DFT results

Task: estimate the Meep, on r2SCAN result for La2RhAu in P21/m.
Answer: extinction ratio of the wire-grid polarizer at 365 nm 27.8 dB and wire-grid pass-axis transmission (365 nm) 67 %